Calculated properties

Sc2Co5SnB2 in P4/mbm | r2SCAN | ρλ product along the least favorable axis: 37.6 ×10⁻¹⁶ Ω m² | spin polarization of the current: 55 %